AlTaO4 in P2/c
functional: PBE
net spin moment: 0.00 μ_B/atom